DFT results

monoclinic Nb2Se3(10-1) deposited on cubic RuSi(100) | r2SCAN+rVV10 | shortest distance across: 2.35 Å | interface dipole: 0.13 eV
face-centered cubic Ag(111) deposited on monoclinic B4C(010) | r2SCAN+rVV10 | shortest distance across: 2.18 Å
P63/mmc Ti(10-11) on Fm-3m RbI(100) | r2SCAN+rVV10 | shortest distance across: 2.97 Å | interface dipole: 1.85 eV
tetragonal Mo2B(001) deposited on cubic Si(100) | r2SCAN+rVV10 | shortest distance across: 2.55 Å | interface dipole: 0.309 eV
cubic LaRh2(110) deposited on Th3P4-type Th3Sb4(110) | r2SCAN+rVV10 | shortest distance across: 2.59 Å | interface dipole: -0.54 eV
CrB-type NiB(010) deposited on cubic Hg3S2Cl2(100) | r2SCAN+rVV10 | shortest distance across: 2.28 Å | interface dipole: -0.26 eV
α-W(100) deposited on cubic CaSe(100) | r2SCAN+rVV10 | shortest distance across: 2.67 Å | interface dipole: 1.89 eV
P4/mmm TiAlN2(001) [rock salt (100)] on R-3m B6As(10-11) | r2SCAN+rVV10 | shortest distance across: 2.15 Å | interface dipole: -2.67 eV
cubic ZnAl2O4(111) deposited on hexagonal GaN(11-20) | r2SCAN+rVV10 | shortest distance across: 1.78 Å
hexagonal K3Sb(0001) deposited on cubic Si(111) | r2SCAN+rVV10 | shortest distance across: 2.60 Å
cubic CoSi(100) deposited on orthorhombic BaTiO3(100) | r2SCAN+rVV10 | shortest distance across: 1.70 Å | interface dipole: 0.34 eV
P-6m2 NbN(10-10) on F-43m SiGe(110) | r2SCAN+rVV10 | shortest distance across: 1.77 Å | interface dipole: 1.34 eV
hexagonal Pd2Si(0001) deposited on rhombohedral MoS2(0001) | r2SCAN+rVV10 | shortest distance across: 2.37 Å | interface dipole: -0.12 eV
trigonal SiTe2(0001) deposited on rhombohedral Sb2Te3(0001) | r2SCAN+rVV10 | shortest distance across: 3.74 Å | interface dipole: 0.15 eV
cubic HfN(100) deposited on tetragonal Zn3P2(001) | r2SCAN+rVV10 | shortest distance across: 2.26 Å | interface dipole: -0.88 eV
hexagonal Hf(0001) deposited on monoclinic V2O5(001) | r2SCAN+rVV10 | shortest distance across: 2.02 Å | interface dipole: -2.45 eV
γ′-Cu3Al(100) deposited on rhombohedral BaTiO3(11-20) | r2SCAN+rVV10 | shortest distance across: 1.78 Å | interface dipole: 1.36 eV
P-62m TaN(10-10) on Fm-3m Cu(100), fit 4 | r2SCAN+rVV10 | shortest distance across: 1.99 Å
orthorhombic Pd3B(001) deposited on SiC(110) (F-43m) | r2SCAN+rVV10 | shortest distance across: 1.54 Å | interface dipole: -0.25 eV
Pnnm PtGe2(110) on P2/c MgWO4(110) | r2SCAN+rVV10 | shortest distance across: 1.89 Å | interface dipole: -0.777 eV
monoclinic Ni3Sn4(100) deposited on rhombohedral CaSnF6(01-12) | r2SCAN+rVV10 | shortest distance across: 1.99 Å
hexagonal Ru7B3(0001) deposited on cubic CuCl(111)A | r2SCAN+rVV10 | shortest distance across: 2.19 Å | interface dipole: 0.24 eV
I4/mmm WSi2(110) on Pbca PdS2(001) | r2SCAN+rVV10 | shortest distance across: 2.22 Å | interface dipole: -0.56 eV
trigonal GeO2(10-11) deposited on cubic AlSb(110) | r2SCAN+rVV10 | shortest distance across: 1.74 Å
cubic RuAl(100) deposited on orthorhombic AlGaN2(010) [wurtzite (10-10)] | r2SCAN+rVV10 | shortest distance across: 2.04 Å | interface dipole: -0.18 eV
cubic LaTe(100) deposited on cubic ScNiSb(110) | r2SCAN+rVV10 | shortest distance across: 2.63 Å | interface dipole: -1.13 eV
I41/amd YSi2(001) on I41/a BaAu2O4(110) | r2SCAN+rVV10 | shortest distance across: 1.59 Å | interface dipole: -0.108 eV
rhombohedral BiAlO3(11-20) deposited on cubic PbSe(110) | r2SCAN+rVV10 | shortest distance across: 2.41 Å
Fm-3m Pt(111) on Cc Cu2SiS3(010) | r2SCAN+rVV10 | shortest distance across: 2.25 Å | interface dipole: 0.842 eV
orthorhombic Pt2Ge3(100) deposited on hexagonal Mg(10-10) | r2SCAN+rVV10 | shortest distance across: 2.53 Å | contact potential: 1.09 eV
orthorhombic NiSi(001) deposited on hexagonal BaAgSb(10-10) | r2SCAN+rVV10 | shortest distance across: 2.46 Å | interface dipole: 0.93 eV
L12 ScRh3(111) deposited on orthorhombic Al4CO4(010) | r2SCAN+rVV10 | shortest distance across: 2.07 Å | interface dipole: -0.95 eV